First-principles data

DFT-r2SCAN gives niccolite (nickel arsenide) a cell volume (4 atoms) of 56.30 Å³.

DFT-HSE06 gives Y2Te3 (space group Fddd) a volume of the unit cell of 2813 Å³, a number of atoms in the cell of 80 and a volume per atom of 35.16 Å³.

DFT-r2SCAN predicts that Pd8Zn2In (space group Immm) has a unit cell volume of 340.3 Å³ and a number of formula units Z of 2.

PBE+U gives K2 Na3 Ni1 O4 (space group Pmn2_1, orthorhombic) a cell volume (20 atoms) of 328.0 Å³ and a volume per atom of 16.40 Å³.

DFT-PBEsol predicts that CoAu2Ni2 (space group I4mm) has a cell volume of 131.0 Å³, a number of formula units Z of 2 and a volume per atom of 13.10 Å³.

DFT-r2SCAN predicts that K2Dy(CO3)(PO4) (space group P21/m) has a unit cell volume (Z = 2) of 398.4 Å³ and a volume per atom of 16.60 Å³.

DFT-PBE predicts that hexagonal chromium disilicide has a unit cell volume of 106.9 Å³ and a number of formula units Z of 3.

DFT-r2SCAN predicts that Li1 Lu1 S2 (space group I4_1/amd, tetragonal) has a conventional cell volume of 310.2 Å³ and a number of formula units Z of 4.

DFT-r2SCAN gives O7 Pu1 W2 (space group Cmc2_1, orthorhombic) a unit cell volume of 503.2 Å³ and a number of atoms in the cell of 40.

DFT-r2SCAN predicts that Gd3 O6 Sc1 (space group R-3, rhombohedral) has a cell volume V (hexagonal axes) of 880.2 Å³ and a number of atoms in the cell of 60.

DFT-PBEsol predicts that K5 Li1 Sb2 (space group R-3m, rhombohedral) has a cell volume V (hexagonal axes) of 884.9 Å³ and a number of atoms in the cell of 24.

MACE-MPA-0 (machine-learned potential) predicts that Al4 Ni1 Rh1 Ru2 (space group Pmm2, orthorhombic) has a volume of the conventional unit cell (Z = 1) of 105.7 Å³ and a volume per atom of 13.21 Å³.

DFT-r2SCAN predicts that Au2 Ge1 Se3 (space group Imm2, orthorhombic) has a unit cell volume of 303.5 Å³ and a number of formula units Z of 2.

DFT-r2SCAN predicts that C2 N2 O1 Sc6 (space group C2/m, monoclinic) has a unit cell volume of 288.4 Å³, a number of atoms in the cell of 22 and a volume per atom of 13.11 Å³.

DFT-r2SCAN gives Lu1 O4 Ru1 (space group P2_1/c, monoclinic) a unit-cell volume (Z = 4) of 282.7 Å³ and a volume per atom of 11.78 Å³.

DFT-PBEsol gives Al3 C5 Zr3 (space group P6_3/mmc, hexagonal) a conventional cell volume (22 atoms) of 264.3 Å³.

r²SCAN+rVV10 predicts that Cd1 Mg2 Se3 (space group Cc, monoclinic) has a conventional cell volume (24 atoms) of 642.5 Å³.

rev-vdW-DF2 gives I1 In1 Te1 (space group P2_1/c, monoclinic) a unit cell volume of 467.0 Å³ and a number of atoms in the cell of 12.

r²SCAN+D3(BJ) gives As3 S6 Sc1 (space group R3m, rhombohedral) a unit cell volume (hexagonal axes) of 611.3 Å³ and a number of formula units Z of 3.

GAM predicts that Au6 In1 Sn1 (space group P-6m2, hexagonal) (remark: doubtful: it relaxed to a cell whose proportions differ from the given one's by over 8%) has a unit cell volume (Z = 1) of 159.8 Å³.

DFT-r2SCAN predicts that Ba1 Nb1 O4 Rb1 (space group P2_1/c, monoclinic) has a unit-cell volume of 537.6 Å³, a number of atoms in the cell of 28 and a volume per atom of 19.20 Å³.

PET-OMAD-S (machine-learned potential) predicts that Cs1 Nb1 Te4 Tl2 (space group I-42m, tetragonal) has a volume of the unit cell of 605.1 Å³, a number of formula units Z of 2 and a volume per atom of 37.82 Å³.

MACE-MPA-0 (machine-learned potential) predicts that Al1 Ga1 Ni4 Sn2 (space group Pmmm, orthorhombic) has a unit cell volume of 113.2 Å³, a number of formula units Z of 1 and a volume per atom of 14.16 Å³.

DFT-r2SCAN predicts that PrAu2In (space group Fm-3m) has a cell volume V (Z = 4) of 361.9 Å³.

r²SCAN+rVV10 predicts that In1 Lu3 Se6 (space group P2_1/m, monoclinic) has a cell volume V (Z = 2) of 484.8 Å³.

PET-MAD-S 1.6 (machine-learned potential) predicts that In2 Mg1 S2 Se2 (space group P1, triclinic) has a unit cell volume of 190.2 Å³ and a number of formula units Z of 1.

r²SCAN+SOC gives Hg2Cd3S2Te3 (space group Imm2) a volume of the unit cell (20 atoms) of 620.5 Å³.

DFT-r2SCAN predicts that Ag1 La2 O6 Pd1 (space group P-1, triclinic) has a cell volume V (Z = 2) of 269.6 Å³.

DFT (LDA) gives GaCl (gallium monochloride) (space group C2/m, monoclinic) a cell volume V (Z = 4) of 193.2 Å³.

PET-OMat-S (machine-learned potential) predicts that Mg3 S3 Se2 Zn2 (space group R3m, rhombohedral) has a unit-cell volume (hexagonal axes) of 700.6 Å³, a number of formula units Z of 3 and a volume per atom of 23.35 Å³.

r²SCAN+U gives perovskite erbium chromite a cell volume V (20 atoms) of 214.6 Å³.

DFT-PBE gives Ti3C2Ge (space group P63/mmc) a unit-cell volume of 148.7 Å³, a number of formula units Z of 2 and a volume per atom of 12.39 Å³.